We ran SevenNet-0 (machine-learned potential) on YZn₃As₃ [P6₃/mmc] and found that its volume of the unit cell (Z = 2) is 307.4 Å³ and its volume per atom is 21.96 Å³.